Computed values

spin-polarised G0W0@HSE06 (with r2SCAN+U's spin-orbit coupling added) predicts that Zn2CoMnO4 (Pm) (start: HSE06) has an E_g (HSE06+G0W0+SOC) of 1.85 eV, a CBM spin splitting (G0W0+SOC, HSE06 starting point) of 0.14 eV and an offset of the lowest unoccupied d level above the conduction band edge from HSE06-based G₀W₀ including spin-orbit coupling of 2.82 eV.